crystal & symmetry & theory & result \\
\hline
intermetallic Sr7Ca3 & C2/m & DFT-r2SCAN & modulus of elasticity in shear 8.4 GPa; Young modulus 21.1 GPa; Poisson's ratio (μ) 0.25; ρ 2.35 g/cm³; bulk modulus −V(∂P/∂V) 14.0 GPa; universal elastic anisotropy (A_U) 3.4 \\
PbGeTe2 & Fd-3m & r2SCAN+rVV10 & modulus of elasticity in shear 35.4 GPa; Young modulus 86 GPa \\